Calculated properties

According to r2SCAN+rVV10, a nanosheet of Ni3GaTe2 (bilayer, 180° twist, Te on top of Ga) has a N(E) within ~0.2 eV of EF of 0.587 states/eV per atom and an interlayer binding energy Eb of the two sheets of 0.445 J/m2.
According to DFT (r2SCAN), YSc2HfRh4 in R-3m has a worst-axis resistivity scaling figure of merit ρ0 × λ of 12.4 ×10⁻¹⁶ Ω m².
According to r2SCAN+rVV10, Li2MgGeBr6 in R3 has an absolute value of the nuclear quadrupole coupling constant of germanium of 0.808 MHz and a max. NQR freq. (Ge) of 0.135 MHz.
At the DFT (r2SCAN) level, GaAl2P3 in Cc shows a formation enthalpy of -0.67 eV atom⁻¹.